Sc3MgPtP5 (space group P3m1) by r2SCAN+rVV10 → total magnetic moment 0.00 μB per formula unit
Ti4SrBa3O10 (space group I4/mmm, #139) by GGA-PBEsol (remark: another spin order may be lower) → total magnetic moment 0.53 μB/formula unit
WIn2O6 (space group P321, #150) by r2SCAN+rVV10 → total magnetic moment 0.00 μB/formula unit
Bi2O2ICl (space group P4mm, #99) by r2SCAN+rVV10 → magnetic moment 0.00 μB per formula unit
Ba2Cu3O4Cl2 (space group I4/mmm) by revPBE+D3 → magnetic moment 0.73 μB per formula unit
FeMnSr3O6 (space group R-3c, #167) by PBE+U (remark: another spin order may be lower) → magnetic moment per formula unit 7.00 μB
Au3CaP2 (space group R-3m, #166) by r2SCAN+rVV10 → total magnetic moment per formula unit 0.00 μB
Mn4RbAsSe3 (space group I4mm, #107) by r2SCAN+rVV10 → net magnetic moment 0.00 μB per formula unit
CuNd3O (space group Cmcm, #63) by r²SCAN (remark: 4f moments left out) → total spin moment per formula unit 0.27 μB
AgK3Br4 (space group R3m, #160) by r2SCAN+rVV10 → magnetic moment per formula unit 0.00 μB
chalcopyrite-type NaPN2 by r2SCAN+rVV10 → total magnetic moment per formula unit 0.00 μB
Sn3AlAg2Ge3 (space group Imma, #74) by r²SCAN → magnetic moment 0.00 μB/formula unit
Nb2O2BrF5 (space group P-1, #2) by rev-vdW-DF2 → total spin moment 0.00 μB per formula unit
Ga3Hg2Cu3Ge4Te16 (space group P2, #3) by HSE → M_tot 0.00 μB per formula unit
CuNi2Ru (space group R3m, #160) by WC (remark: another spin order may be lower) → magnetic moment 0.64 μB per formula unit
Y3C2Cl (space group P-3m1, #164) by r²SCAN → net magnetic moment 0.00 μB/formula unit
CoHfAs (space group Pnma, #62) by r²SCAN → total magnetic moment 0.00 μB/formula unit
Bi3GdO6 (space group Ia-3, #206) by r2SCAN+rVV10 (remark: the magnetic order is undecided) → net magnetisation per formula unit 7.0 Bohr magnetons
Zr5Mg2O12 (space group P-1, #2) by r²SCAN → net magnetic moment 0.00 μB/formula unit
NbTiMg2O5N (space group Pbca, #61) by r²SCAN → total spin moment 0.00 μB per formula unit
LuPrO3 (space group Cmcm, #63) by r²SCAN (remark: 4f moments left out) → total magnetic moment 0.00 μB per formula unit
VFeBaF7 (space group C2, #5) by r²SCAN → total magnetic moment per formula unit 0.00 μB
CeLi2Br4Cl2 (space group C2/m, #12) by r²SCAN → M_tot 0.00 μB per formula unit
GeBr5Cl (space group P1, #1) by r2SCAN+rVV10 → magnetic moment 0.00 μB per formula unit
ZnHPO4·H2O (space group P-1) by r2SCAN+rVV10 → magnetic moment 0.00 μB per formula unit
Ba2TbNbO6 (space group I4/m) by HISS (remark: other calculations of this phase find no net moment) → net moment 6.0 μB/formula unit
AlScY (space group P63/mmc, #194) by r²SCAN (remark: the magnetic order is undecided) → magnetic moment 0.59 μB/formula unit
D019 SnFe3 (space group P63/mmc, #194) by BLYP → M_tot 7.10 μB per formula unit
NiPdFeMn (space group P4mm, #99) by GGA-PBEsol (remark: another spin order may be lower) → magnetic moment per formula unit 7.39 μB
ZnMg3Si3As6Te (space group R3, #146) by r2SCANh → net magnetisation per formula unit 0.00 Bohr magnetons
ZrLaOSe2 (space group C2/m, #12) by r²SCAN → total magnetic moment 0.00 μB per formula unit
Pb2ZrRuO6 (space group Fm-3m) by r²SCAN (remark: another spin order may be lower) → net moment 2.0 μB/formula unit